Simulation summary

At the r²SCAN level, NbNi14Si (P4/mmm) shows a field gradient Vzz (Nb) of -3.04 ×10²¹ V/m², a field gradient's asymmetry (Nb) of 0.00, a quadrupole coupling size (Nb) of 23.5 MHz, a highest NQR line (Nb) of 3.92 MHz, a field gradient Vzz (Si) of -0.40 ×10²¹ V/m² and a field gradient's asymmetry (Si) of 0.00.
At the r²SCAN level, Ga$_5$Sc$_5$Zn$_2$ (#71) shows a field gradient Vzz (Zn) of 2.79 ×10²¹ V/m², a field gradient's asymmetry (Zn) of 0.27, a quadrupole coupling size (Zn) of 8.23 MHz and a highest NQR line (Zn) of 2.43 MHz.
At the r2SCAN+rVV10 level, Ba$_2$BiGaP (#11) shows a field gradient Vzz (Ga) of -8.63 ×10²¹ V/m², a field gradient's asymmetry (Ga) of 0.15, a quadrupole coupling size (Ga) of 35.7 MHz, a highest NQR line (Ga) of 17.9 MHz, a field gradient Vzz (Bi) of 46.9 ×10²¹ V/m² and a field gradient's asymmetry (Bi) of 0.99.
According to r2SCAN+rVV10, BeCd$_4$Te$_5$ (#82) has a field gradient Vzz (Cd) of 2.18 ×10²¹ V/m², a field gradient's asymmetry (Cd) of 0.47, a field gradient Vzz (Be) of 0.008 ×10²¹ V/m², a field gradient's asymmetry (Be) of 0.00, a quadrupole coupling size (Be) of 0.0097 MHz and a highest NQR line (Be) of 0.0049 MHz.
At the r²SCAN level, Al$_3$Mn$_4$V (#123) shows a field gradient Vzz (V) of 1.46 ×10²¹ V/m², a field gradient's asymmetry (V) of 0.00, a quadrupole coupling size (V) of 1.84 MHz and a highest NQR line (V) of 0.395 MHz.
At the r²SCAN level, Ba2NiPt6Si (R-3m) shows a field gradient Vzz (Ba) of -9.21 ×10²¹ V/m², a field gradient's asymmetry (Ba) of 0.00, a quadrupole coupling size (Ba) of 52.6 MHz, a highest NQR line (Ba) of 26.3 MHz, a field gradient Vzz (Ni) of -1.42 ×10²¹ V/m² and a field gradient's asymmetry (Ni) of 0.00.
At the r²SCAN level, Ga$_2$Hf$_2$W (#127) shows a field gradient Vzz (Hf) of -5.85 ×10²¹ V/m², a field gradient's asymmetry (Hf) of 0.27, a quadrupole coupling size (Hf) of 477 MHz, a highest NQR line (Hf) of 101 MHz, a field gradient Vzz (W) of 18.5 ×10²¹ V/m² and a field gradient's asymmetry (W) of 0.00.
According to r²SCAN, La$_6$NPd$_2$ (#14) has a field gradient Vzz (N) of -0.49 ×10²¹ V/m², a field gradient's asymmetry (N) of 0.66, a quadrupole coupling size (N) of 0.241 MHz and a highest NQR line (N) of 0.220 MHz.
At the r²SCAN level, AlCoIrY$_2$ (#44) shows a field gradient Vzz (Y) of -7.24 ×10²¹ V/m², a field gradient's asymmetry (Y) of 0.62, a field gradient Vzz (Co) of 2.79 ×10²¹ V/m², a field gradient's asymmetry (Co) of 0.52, a quadrupole coupling size (Co) of 28.3 MHz and a highest NQR line (Co) of 5.90 MHz.
According to r2SCAN+rVV10, Ag$_2$Cl$_6$KY (#146) has a field gradient Vzz (K) of 0.78 ×10²¹ V/m², a field gradient's asymmetry (K) of 0.00, a quadrupole coupling size (K) of 1.14 MHz, a highest NQR line (K) of 0.569 MHz, a field gradient Vzz (Y) of -0.22 ×10²¹ V/m² and a field gradient's asymmetry (Y) of 0.00.
At the r2SCAN+rVV10 level, Au$_5$Ba$_2$Bi$_3$ (#72) shows a field gradient Vzz (Ba) of 1.32 ×10²¹ V/m², a field gradient's asymmetry (Ba) of 0.37, a quadrupole coupling size (Ba) of 7.53 MHz and a highest NQR line (Ba) of 3.85 MHz.
According to r2SCAN+rVV10, Ag$_3$BaS$_3$ (#176) has a field gradient Vzz (Ag) of 11.9 ×10²¹ V/m², a field gradient's asymmetry (Ag) of 0.28, a field gradient Vzz (Ba) of -5.98 ×10²¹ V/m², a field gradient's asymmetry (Ba) of 0.00, a quadrupole coupling size (Ba) of 34.1 MHz and a highest NQR line (Ba) of 17.1 MHz.
According to r²SCAN, CuF$_{12}$K$_6$ (#148) has a field gradient Vzz (K) of -1.64 ×10²¹ V/m², a field gradient's asymmetry (K) of 0.83, a quadrupole coupling size (K) of 2.39 MHz, a highest NQR line (K) of 1.33 MHz, a field gradient Vzz (Cu) of -0.112 ×10²¹ V/m² and a field gradient's asymmetry (Cu) of 0.00.
At the r²SCAN level, In7Ga3Sn2 (P2/m) shows a field gradient Vzz (Sn) of 7.47 ×10²¹ V/m² and a field gradient's asymmetry (Sn) of 0.25.
At the r2SCAN+rVV10 level, F$_2$HfO$_6$P$_2$ (#164) shows a field gradient Vzz (Hf) of 8.22 ×10²¹ V/m², a field gradient's asymmetry (Hf) of 0.00, a quadrupole coupling size (Hf) of 670 MHz, a highest NQR line (Hf) of 143 MHz, a field gradient Vzz (P) of 5.35 ×10²¹ V/m² and a field gradient's asymmetry (P) of 0.00.
At the r2SCAN+rVV10 level, C$_{32}$H$_{26}$F$_{10}$N$_2$O$_4$ (#2) shows a field gradient Vzz (N) of -6.59 ×10²¹ V/m², a field gradient's asymmetry (N) of 0.32, a quadrupole coupling size (N) of 3.26 MHz and a highest NQR line (N) of 2.71 MHz.
According to r2SCAN+rVV10, In$_3$Se$_8$Y$_3$Zr (#166) has a field gradient Vzz (Zr) of -1.05 ×10²¹ V/m², a field gradient's asymmetry (Zr) of 0.00, a quadrupole coupling size (Zr) of 4.45 MHz and a highest NQR line (Zr) of 1.33 MHz.
At the r2SCAN+U level, Mg$_{30}$MnO$_{32}$Sr (#123) shows a field gradient Vzz (Sr) of 0.39 ×10²¹ V/m², a field gradient's asymmetry (Sr) of 0.00, a quadrupole coupling size (Sr) of 2.86 MHz, a highest NQR line (Sr) of 0.477 MHz, a field gradient Vzz (Mn) of 1.35 ×10²¹ V/m² and a field gradient's asymmetry (Mn) of 0.00.
At the r²SCAN level, Bi$_2$Rh$_2$Y (#59) shows a field gradient Vzz (Y) of -4.28 ×10²¹ V/m² and a field gradient's asymmetry (Y) of 0.71.
At the r²SCAN level, H$_4$HfV$_2$ (#88) shows a field gradient Vzz (Hf) of 1.76 ×10²¹ V/m², a field gradient's asymmetry (Hf) of 0.00, a quadrupole coupling size (Hf) of 144 MHz, a highest NQR line (Hf) of 30.8 MHz, a field gradient Vzz (V) of -5.87 ×10²¹ V/m² and a field gradient's asymmetry (V) of 0.19.
At the r²SCAN level, SrMgCuSi2 (I-4m2) shows a field gradient Vzz (Si) of -2.48 ×10²¹ V/m² and a field gradient's asymmetry (Si) of 0.23.
According to r²SCAN, BiZr$_8$ (#139) has a field gradient Vzz (Bi) of -12.1 ×10²¹ V/m², a field gradient's asymmetry (Bi) of 0.00, a quadrupole coupling size (Bi) of 123 MHz and a highest NQR line (Bi) of 20.5 MHz.
At the r²SCAN level, ScPtZn4 (Pmma) shows a field gradient Vzz (Sc) of 3.31 ×10²¹ V/m², a field gradient's asymmetry (Sc) of 0.67, a quadrupole coupling size (Sc) of 17.6 MHz and a highest NQR line (Sc) of 3.59 MHz.
According to r²SCAN, ordered Mg$_{0.2}$Zn$_{0.8}$ (#63) has a field gradient Vzz (Mg) of 0.12 ×10²¹ V/m², a field gradient's asymmetry (Mg) of 0.98, a quadrupole coupling size (Mg) of 0.569 MHz and a highest NQR line (Mg) of 0.151 MHz.